First-principles data

When rhombohedral perovskite lanthanum gallate is calculated with PBE, the cell volume V (hexagonal axes, 30 atoms) is 365.7 Å³.
When NaRuF6 (R-3) is calculated with r2SCAN, the cell volume V (hexagonal axes) is 349.4 Å³ and the number of formula units Z is 3.
When C12H19NO7 (P21) is calculated with r2SCAN+rVV10, the cell volume V is 634.1 Å³ and the number of formula units Z is 2.
We ran PW91 on MgZn₄S₅ (No. 160) and found that its cell volume V (hexagonal axes, 30 atoms) is 632.1 Å³.